Calculated properties

DFT (PBEsol) gives a sheet of BiSbSeTe2 a CBM effective mass of 0.09 mₑ.
r2SCAN meta-GGA predicts that NTaW (P3m1) has a Debye temperature from elastic constants of 242.0 K.
DFT (PBE) predicts that Hf2S6Sn (P-31m) has a net magnetization of 0.00 μ_B/atom.
DFT (PBEsol) gives antifluorite dipotassium telluride an a of 8.100 Å, a ρ of 2.572 g/cm³, an average nearest-neighbor distance of 3.507 Å and an average distance from Te to its 8 nearest neighbors of 3.507 Å. In the lab, K2Te (Fm-3m) shows a = 8.168 Å (antifluorite) and a density of 2.51 g/cm³ (fluorite, X-ray).
DFT (PBE) predicts that BCNbV (R3m) has an average volume per atom of 10.6 Å³ per atom.
DFT-LDA gives half-Heusler HfNiSi a formation energy per atom of -0.88 eV per atom.
DFT (PBE) predicts that N3NbSr2 (Cmc2_1) has a formation energy per atom of -1.08 eV per atom.
PET-OMat-S (machine-learned potential) gives Al2GaN4Sc (I-4) a frequency of the lowest Γ-point optical mode (negative values denote imaginary frequencies) of 218.9 1/cm, a mean κ_lat (T = 300 K) of 40.77 W/(m K), a basal-plane (⊥ c) lattice thermal conductivity at room temperature of 43.30 W/(m K), a lattice thermal conductivity parallel to c (300 K) of 35.71 W/(m K) and a directionally averaged lattice thermal conductivity at room temperature without isotope scattering of 41.68 W/(m K).
r2SCAN meta-GGA gives CaH3N (Pnma) an average volume per atom of 10.9 Å³ per atom.
DFT (PBEsol) predicts that As2KSnZn4 (P-6m2) has a ρ of 5.30 g/cm³ and a density of states at the Fermi level of 0.18 per eV per atom.
r2SCAN meta-GGA predicts that CsLi2O3Y (P6_3mc) has an average volume per atom of 14.6 Å³ per atom.
HSE (25% exact exchange, 33% in cubic BN) defect energies in mass action predicts that BAs, doped with 10^18.8 cm⁻³ Be, grown at 900 °C with anion share 1 (remark: in holes, at the solubility limit) has a doping limit in cm⁻³ (log10) of 18.97.
DFT (PBE) predicts that CeOs2Si2 (I4/mmm) has an average volume per atom of 17.2 Å³ per atom.
r2SCAN+rVV10 predicts that H2S3Y3 (I4/mmm) has an average volume per atom of 17.7 Å³ per atom.
Boltzmann equation in r2SCAN, with Si's mass set to 72.6 predicts that PtSSi (Pca2_1) (temperature: 300, mass of: Si, mass: 72.6) has an average lattice thermal conductivity at room temperature (BTE, r2SCAN) with the atomic mass of one element changed of 25.28 W/(m K), a lattice thermal conductivity along the most conductive direction at room temperature (BTE, r2SCAN, atomic mass of one element changed) of 29.47 W/(m K), a lattice thermal conductivity along the least conductive direction at room temperature (BTE, r2SCAN, one element's atomic mass modified) of 19.11 W/(m K), a κ_lat anisotropy ratio (max/min) at room temperature from the r2SCAN phonon BTE with mass substitution on a single element of 1.54, a r2SCAN BTE isotope-pure κ_ph at room temperature, averaged over directions, with one element assigned a different mass of 25.83 W/(m K) and an average frequency-normalised phonon broadening at room temperature from Boltzmann transport in r2SCAN with a modified mass for one element of 0.3 %.
DFT (PBEsol) predicts that C4Si3Ti (P-4m2) (+1% biaxial strain in the (001) plane) has a lattice strain perpendicular to the (001) planes of -0.820 %.
r2SCAN+rVV10 predicts that Sb4Tb2Zn (P-4m2) has a ρ of 7.95 g/cm³, an E_hull (compound itself excluded from the hull) of 14 meV atom⁻¹ and a density of states at the Fermi level of 0.28 per eV per atom.
DFT (PBEsol) gives LiPo3Sr (Cmcm) (wavelength: 633, thickness: 10) a lowest plasma energy ħω_p over all polarisations of 0.09 eV, an ω_p,mid/ω_p,max (principal values) of 1, a width of the transparency window above the lowest plasmon of 0.00 eV, a R at 633 nm of 65 %, a localized surface plasmon resonance quality factor −ε_1/ε_2 at 633 nm of 0.00 and a color coordinate L* of 71.
r2SCAN meta-GGA predicts that Cs3F7Mg2 (I4/mmm) has an occupied Cs p-band center of -4.50 eV and a DOS gap ΔE above the Cs p-derived band of 0.05 eV.
r2SCAN meta-GGA predicts that SrTi2SnO6 (R3m) has a formation energy per atom of -2.94 eV per atom.
r2SCAN meta-GGA predicts that B4LiMn (Immm) has a formation energy per atom of -0.20 eV per atom.
r2SCAN meta-GGA predicts that HfZrOs2 (Fm-3m) has a ρ of 15.60 g/cm³, an E_hull (compound itself excluded from the hull) of 2 meV atom⁻¹, a cohesive energy E_c of 7.77 eV per atom and a density of states at the Fermi level of 0.14 per eV per atom.
G0W0 with spin-orbit coupling gives O8SrTl4V2 (P2_1) a calculated band gap E_g of 3.84 eV.
PBEsol+DMFT at 600 K with J = 0.41 eV and a fixed double counting, paramagnetic gives filled skutterudite Fe4Sb12Tl (j: 0.41, double counting: fixed, kelvin: 600) a DMFT spectral gap in the paramagnetic state of 0.0 eV, a DMFT mass enhancement 1/Z of 1.6, a Sommerfeld parameter γ per f.u. in dynamical mean-field theory (DMFT) of 138.4 mJ/(mol K²), a largest long-time local moment (z component, paramagnetic DMFT) of 0.6 Bohr magnetons and a largest single-axis instantaneous local moment from dynamical mean-field theory of 1.62 Bohr magnetons.